Computed values

Q: What does HSE give for monoclinic C6H8Br2N2Ni (P2/c, #13)?
A: The CBM effective mass is 1.94 m_0.

Q: What does r2SCAN with HSE06 band edges give for a Si self-interstitial in monoclinic K2Ca6Si4O15 (P2/c, #13) (under the most favorable growth conditions for the defect)?
A: The formation energy at the VBM for charge state -2 is 14.80 eV, the formation energy at the VBM for charge state -3 is 21.78 eV and the formation energy at the VBM for charge state -4 is 27.68 eV.

Q: What does r²SCAN give for hexagonal Hf5Sn3S (P63/mcm, #193)?
A: The ε′(633 nm) is 6.9 and the imaginary part of the dielectric function at 633 nm is 20.

Task: estimate the r²SCAN result for tetragonal Ta8Mn (I4/mmm, #139).
Answer: ε′(633 nm) -4.8 and imaginary part of the dielectric function at 633 nm 15